First-principles data

When orthorhombic SiGe$_{5}$ (space group Imm2, orthorhombic) is calculated with DFT (LDA), the calculated smallest direct gap is 0.845 eV.
We ran r2SCAN+rVV10 on Cu$_{3}$Au(110) on CaSc$_{2}$O$_{4}$(001) (remark: this method failed a lab check: work of separation) and found that its work of separation is 1.32 J/m².
We ran r2SCAN+rVV10 on monoclinic Sr$_{2}$AuP$_{2}$ (space group C2/m, monoclinic) and found that its states at the Fermi level is 0.044 per eV per atom.
We ran DFT (LDA) on orthorhombic Ac$_{2}$Pd$_{6}$Si (space group Pmmn, orthorhombic) and found that its net magnetic moment is 0.0 μB/atom.